When PdIrBaO$_{6}$ (space group P312) (-0.8% biaxial strain in the (0001) plane) is calculated with r2SCAN, the maximum atom-resolved spin moment is 1.216 Bohr magnetons, the strain energy is 1.201 meV atom⁻¹ and the half-trace of the in-plane stress tensor (compression negative) is -1.597 GPa.
When defect chalcopyrite cobalt thiogallate (spins parallel) is calculated with PBEsol, the maximum atom-resolved spin moment is 2.122 Bohr magnetons.
When C$_{2}$CuN$_{2}$Se$_{2}$ (space group C2/m) (at 2 GPa) is calculated with HSE03 (remark: doubtful), the maximum atom-resolved spin moment is 0.364 Bohr magnetons.
When Sc₂CrAuC (space group No. 123) (under 4 GPa pressure) is calculated with HSE06 (remark: doubtful: differences from other cells or methods may come from unequal k-meshes, smearings or other settings), the maximum atom-resolved spin moment is 2.584 Bohr magnetons.